Computed values

formula & symmetry & theory & remark & result \\
\hline
zirconium titanate (ZrTiO$_{4}$) & P2$_{1}$ & SevenNet-l3i5 (machine-learned potential) & - & unit cell volume 132.8 Å³; number of atoms in the cell 12 \\
Cu3NiSe4 & P-43m & r2SCAN & - & unit cell volume 163.8 Å³; number of formula units Z 1 \\
cesium bisulfide (CsHS) & P2$_{1}$/m & PBEsol & - & unit cell volume 176.8 Å³; number of atoms in the cell 6 \\
MoZn$_{8}$ & I4/mmm & PET-OMat-S (machine-learned potential) & - & unit cell volume 265.4 Å³; number of formula units Z 2 \\
CuInSn$_{2}$O$_{6}$ & R3 & PBE & - & unit cell volume (hexagonal axes) 388.7 Å³; number of atoms in the cell 30 \\
KAuTe & Pmma & r2SCAN & - & unit cell volume 219.0 Å³; number of atoms in the cell 6 \\
Mg$_{6}$SiGe$_{3}$ & Amm2 & r2SCAN & - & unit cell volume 389.8 Å³; number of formula units Z 2 \\
La$_{3}$Au$_{3}$Bi$_{2}$SbH$_{3}$ & R3 & PBEsol & - & unit cell volume (hexagonal axes) 751.8 Å³; number of atoms in the cell 36 \\
Ag2LaAs2 & P-3m1 & LDA & - & unit cell volume (5 atoms) 109.0 Å³ \\
Cs$_{4}$Sb$_{2}$O$_{5}$ & Cm & PBEsol & - & unit cell volume 586.2 Å³; number of atoms in the cell 22 \\
IrCu2Al4 & Cmmm & PBEsol & - & unit cell volume 199.6 Å³; number of formula units Z 2 \\
Ti8Co3Cu & C222 & PET-OMat-S (machine-learned potential) & - & unit cell volume (Z = 2) 358.4 Å³ \\
GeZn$_{2}$PSb & P4mm & MACE-MPA-0 (machine-learned potential) & - & unit cell volume (Z = 1) 112.4 Å³ \\
AlYAg$_{2}$ & Fm$\bar{3}$m & PBEsol & - & unit cell volume 305.7 Å³; number of atoms in the cell 16 \\
CePtSi & P63/mmc & r2SCAN & - & unit cell volume 127.4 Å³; number of atoms in the cell 6 \\
Si5Ge3N16 & P-1 & PET-OMat-S (machine-learned potential) & - & unit cell volume 191.2 Å³; number of atoms in the cell 24; volume per atom 7.968 Å³ \\
TaRe3S4Se4 & P3m1 & rVV10 & - & unit cell volume 244.9 Å³; number of atoms in the cell 12 \\
Ni3InSnS2 & R-3m & r2SCAN & - & unit cell volume (hexagonal axes) 340.4 Å³; number of formula units Z 3; volume per atom 16.21 Å³ \\
wurtzite GaP & P63mc & PBEsol & - & unit cell volume (Z = 2) 82.44 Å³ \\
Zn3InAlO6 & R3m & PET-OMat-S (machine-learned potential) & - & unit cell volume (hexagonal axes, 33 atoms) 393.6 Å³; volume per atom 11.93 Å³ \\
SnPb$_{3}$Ge$_{4}$Si$_{4}$ & P1 & r2SCAN & - & unit cell volume 319.6 Å³; number of atoms in the cell 12 \\
Ti2CoAl2 & P-1 & PBEsol & doubtful: it relaxed to a cell whose proportions differ from the given one's by over 8% & unit cell volume (5 atoms) 71.69 Å³ \\
Ge$_{3}$SeS$_{2}$ & Pnma & r²SCAN+rVV10 & - & unit cell volume (Z = 4) 530.6 Å³; volume per atom 22.11 Å³ \\
K$_{3}$In$_{2}$Te$_{4}$ & Pnnm & r2SCAN & - & unit cell volume 705.2 Å³; number of atoms in the cell 18 \\